First-principles data

Crystal & Symmetry & Case & Theory & Remark & Result \\
\hline
Be$_{2}$Zn$_{3}$CdSe$_{2}$Te$_{4}$ & C2, #5 & +1% uniaxial strain parallel to [100] & DFT-PBEsol & - & lowest zone-center optical phonon frequency (negative if imaginary) 44.01 cm-1 \\
lead(IV) sulfide (PbS$_{2}$) & I4/mcm, #140 & keeping the PbSe$_{2}$ lattice & DFT-r2SCAN & - & lowest zone-center optical phonon frequency (negative if imaginary) -65.87 cm-1 \\
Zn$_{4}$P$_{6}$N$_{12}$Se & I-43m, #217 & - & DFT-r2SCAN & - & average QTAIM atomic volume of Zn 11.5 Å3; average QTAIM atomic volume of P 3.4 Å3; average QTAIM atomic volume of N 14.9 Å3; average QTAIM atomic volume of Se 32.8 Å3 \\
CdIn$_{4}$P$_{4}$S & R3m, #160 & valence-band holes & r2SCAN+SOC & The undoped crystal's own electrons and holes change the coefficient by 10 μV/K or more up to 10¹⁸ per cm³ at 900 K, and the second set's often at heavier doping and lower temperature too. Those values hang on the gap, and on giving electrons and holes the same relaxation time. r2SCAN usually makes a gap too narrow. HSE06 gives these bands a gap of 1.28 eV & Seebeck coefficient at 600 K and a carrier concentration of 1e+18 cm⁻³ 573 μV/K; Seebeck coefficient at 600 K and a carrier concentration of 1e+19 cm⁻³ 377 μV/K; Seebeck coefficient at 600 K and a carrier concentration of 1e+20 cm⁻³ 190 μV/K; Seebeck coefficient at 600 K and a carrier concentration of 1e+21 cm⁻³ 66 μV/K \\
C$_{13}$H$_{10}$ClNO$_{3}$S & P-1, #2 & - & r2SCAN+rVV10 & - & 2p orbital population per C atom (occupied states) 2.8; DOS-weighted average of E − E$_{VBM}$ over occupied C 2p states -4.50 eV; 1s orbital population per H atom (occupied states) 0.7; DOS-weighted average of E − E$_{VBM}$ over occupied H 1s states -5.72 eV; 2p orbital population per O atom (occupied states) 4.7; DOS-weighted average of E − E$_{VBM}$ over occupied O 2p states -3.43 eV \\
cubic spinel zinc indate & - & N dopant on an O site (NO) & DFT-HSE06 & - & (+/0) donor level above the valence band 1.17 eV; (+/0) donor level below the conduction band 1.78 eV; (0/-) acceptor level above the valence band 1.96 eV; (0/-) acceptor level below the conduction band 0.99 eV \\
Ba$_{3}$CaCuSi$_{6}$O$_{17}$ & Ama2, #40 & - & r2SCAN shifted to the HSE06 gap & - & photon energy at which the direct absorption coefficient reaches 1 μm⁻¹ 4.99 eV; calculated absorption onset relative to the band gap 0.59 eV; photon energy at which the direct absorption coefficient reaches 10 μm⁻¹ 8.71 eV; absorption coefficient at 589 nm from direct transitions 0.00 per μm; photovoltaic efficiency limit of a 0.5 μm film from direct optical transitions 0.0 % \\
C$_{12}$H$_{26}$Cl$_{4}$N$_{2}$O$_{2}$Pt & P-1, #2 & - & r2SCAN+rVV10 & - & incompressibility 10 GPa \\
ordered Sn$_{0.5}$Ge$_{0.5}$Se & P2$_{1}$/m, #11 & - & r2SCAN+rVV10 shifted to the HSE06 gap & - & calculated absorption onset relative to the band gap 0.37 eV; photon energy at which the direct absorption coefficient reaches 10 μm⁻¹ 1.92 eV; absorption coefficient at 589 nm from direct transitions 18 per μm; photovoltaic efficiency limit of a 0.5 μm film from direct optical transitions 21.5 % \\
Sr$_{6}$GaN$_{5}$ & P6$_{3}$/mcm, #193 & - & DFT-r2SCAN & - & G 31.2 GPa; Young modulus 81.0 GPa; Poisson's ratio σ 0.30; calculated density 4.42 g/cm^3; bulk modulus under hydrostatic loading 66.5 GPa; universal anisotropy 0.84 \\
rhodonite (manganese metasilicate) & - & - & r2SCAN+U & - & K/μ 2.26; longitudinal elastic wave velocity (v$_{l}$) 6.60 km/s; S-wave velocity V$_{S}$ 3.48 km/s; average acoustic velocity 3.89 km/s; θ$_{D}$ 511 K; κ$_{min}$ 1.5 W/m-K \\
silver hexafluorotitanate (Ag$_{2}$TiF$_{6}$) & P4$_{2}$/mnm, #136 & Ga dopant on a Ti site (GaTi) & r2SCAN with HSE06 band edges & further charges may be stable & no. of unpaired electrons for defect charge 0 1; no. of unpaired electrons for defect charge -1 0.00 \\
SnGeO2 & P4/nmm & - & r2SCAN+rVV10 & - & a-axis length 3.677 Å; c 9.100 Å \\
EuAl$_{3}$B$_{4}$O$_{12}$ & R32, #155 & - & DFT-r2SCAN & doubtful: the run may have ended in a false, metastable or unconverged electronic or spin state & DOS within ~0.4 eV of E$_{F}$ 0.234 states/eV per atom; degree of spin polarisation around E$_{F}$ 78.27 % \\
GdTl (001) & P4/mmm, #123 & outermost layer a half-occupied layer of Gd, subsurface Tl & DFT-r2SCAN & - & surface formation energy 1.41 J m⁻² \\
B3 AlSb(100)/tetragonal BiOI(001) & - & - & r2SCAN+rVV10 & - & work of separation 0.187 J m⁻²; shortest nearest-neighbour distance across the interface 3.63 Å; interfacial dipole energy 0.253 eV \\